{"compound": "Ca3RhIn", "space_group": "Fmmm, orthorhombic", "method": "DFT (r2SCAN)", "Ca 3d contribution to N(EF) in states per eV per Ca atom": 0.38, "Rh 4d contribution to N(EF) in states per eV per Rh atom": 0.29, "In 5s contribution to N(EF) in states per eV per In atom": 0.045, "In 5p contribution to N(EF) in states per eV per In atom": 0.90}
{"compound": "Rb3RhF6", "space_group": "C2/m, monoclinic", "method": "DFT (r2SCAN)", "conduction-band effective mass [m₀]": 5.90}